DFT results

| Formula | Space group | Method | Result |
|---|---|---|---|
| Lu2CCl2 | R-3m | SevenNet-l3i5+D3(BJ) (machine-learned potential) | unit cell volume (hexagonal axes) 303.9 Å³; number of atoms in the cell 15; volume per atom 20.26 Å³ |
| La2CN2O2 | P-3m1 | PBEsol | unit cell volume 113.7 Å³; number of formula units Z 1 |
| Rb2AuI | R-3m | TPSS | unit cell volume (hexagonal axes) 600.8 Å³; number of atoms in the cell 12 |
| SiGe | Ama2 | MACE-MPA-0 (machine-learned potential) | cell volume V (16 atoms) 347.6 Å³; volume per atom 21.72 Å³ |
| beta-titanium tribromide | - | rVV10 | unit cell volume 223.4 Å³; number of formula units Z 2 |
| Tl3TbTm2Se6 | C2/m | r2SCAN+rVV10 | unit cell volume (24 atoms) 672.0 Å³; volume per atom 28.00 Å³ |
| Co2Au6Ni | Fmmm | EAM (force field) | unit cell volume (Z = 4) 540.2 Å³ |
| BeTe | P4/nmm | PET-MAD-S 1.6+D3(BJ) (machine-learned potential) | conventional cell volume (4 atoms) 94.86 Å³ |